Calculated properties

## double perovskite tricalcium tungstate
r²SCANh results
magnetic moment: 0.00 μB/formula unit